Calculated properties

Formula	Space group	Method	Result
monoclinic NaGeNbO5	P21/c	r2SCAN shifted to the HSE06 gap	long-wavelength index of refraction 1.91; ion-clamped dielectric constant 3.64; refractive index n (λ = 589 nm) 1.95; long-wavelength birefringence 0.078; birefringence at a wavelength of 589 nm 0.085; V-number 31
hexagonal Bi2Sr3Ba3N2	P63/mmc	r2SCAN+rVV10 shifted to the HSE06 gap	long-wavelength index of refraction 2.99; ion-clamped dielectric constant 8.91; refractive index n (λ = 589 nm) 3.58; long-wavelength birefringence 0.017; birefringence at a wavelength of 589 nm 0.121; direct absorption edge (α = 1 μm⁻¹) 1.45 eV
cubic ZnGeF6	Fm-3m	r2SCAN shifted to the HSE06 gap	long-wavelength index of refraction 1.40; ion-clamped dielectric constant 1.97; refractive index n (λ = 589 nm) 1.41; V-number 93; direct absorption edge (α = 1 μm⁻¹) 7.71 eV; calculated onset energy in excess of the band gap E_g 0.77 eV
monoclinic GdRb3I4Br2	C2	r2SCAN+rVV10 shifted to the HSE06 gap	long-wavelength index of refraction 1.67; ion-clamped dielectric constant 2.80; refractive index n (λ = 589 nm) 1.70; long-wavelength birefringence 0.017; birefringence at a wavelength of 589 nm 0.020; V-number 33
rhombohedral Sr2LiRbBr6	R3	r2SCAN+rVV10 shifted to the HSE06 gap	long-wavelength index of refraction 1.70; ion-clamped dielectric constant 2.87; refractive index n (λ = 589 nm) 1.72; long-wavelength birefringence 0.007; birefringence at a wavelength of 589 nm 0.008; V-number 36
tetragonal NdCeO2Cl2	P4mm	r2SCAN+U shifted to the HSE06 gap	long-wavelength index of refraction 1.92; ion-clamped dielectric constant 3.70; refractive index n (λ = 589 nm) 1.95; long-wavelength birefringence 0.034; birefringence at a wavelength of 589 nm 0.035; V-number 52
SnSb2Te4	R-3m	r2SCAN+rVV10 shifted to the HSE06 gap	long-wavelength index of refraction 6.46; ion-clamped dielectric constant 41.8; refractive index n (λ = 589 nm) 4.32; long-wavelength birefringence 0.466; birefringence at a wavelength of 589 nm 0.275; direct absorption edge (α = 1 μm⁻¹) 0.62 eV
triclinic C22H34MnN6O12	P-1	r2SCAN+rVV10 shifted to the HSE06 gap	long-wavelength index of refraction 1.66; ion-clamped dielectric constant 2.76; refractive index n (λ = 589 nm) 1.69; long-wavelength birefringence 0.184; birefringence at a wavelength of 589 nm 0.218; direct absorption edge (α = 1 μm⁻¹) 2.73 eV
orthorhombic TiCaK2O4	Pmn21	r2SCAN shifted to the HSE06 gap	long-wavelength index of refraction 1.69; ion-clamped dielectric constant 2.87; refractive index n (λ = 589 nm) 1.72; long-wavelength birefringence 0.017; birefringence at a wavelength of 589 nm 0.020; V-number 36
monoclinic C5H3ClCuNS	P21/c	r2SCAN+rVV10 shifted to the HSE06 gap	long-wavelength index of refraction 2.18; ion-clamped dielectric constant 4.75; refractive index n (λ = 589 nm) 2.47; long-wavelength birefringence 0.512; birefringence at a wavelength of 589 nm 0.783; direct absorption edge (α = 1 μm⁻¹) 2.27 eV
orthorhombic BaLiCsF4	Cmcm	r2SCAN shifted to the HSE06 gap	long-wavelength index of refraction 1.54; ion-clamped dielectric constant 2.37; refractive index n (λ = 589 nm) 1.55; long-wavelength birefringence 0.010; birefringence at a wavelength of 589 nm 0.010; V-number 86
monoclinic Y2DyK3Se6	C2/m	r2SCAN+rVV10 shifted to the HSE06 gap	long-wavelength index of refraction 2.27; ion-clamped dielectric constant 5.13; refractive index n (λ = 589 nm) 2.40; long-wavelength birefringence 0.116; birefringence at a wavelength of 589 nm 0.159; V-number 12